DFT results

formula; theory; remark; n-type Schottky barrier [eV]; p-type Schottky barrier [eV]
Pm-3m RuAl(110) on I-42d CdSnP2(110); r2SCAN+rVV10 with HSE06 band edges; this method failed a lab check: a barrier's change between two metals on one substrate; 0.29; 0.91
TiRe on AlN(10-10); r2SCAN with HSE06 band edges; this method failed its lab check; 2.41; 3.20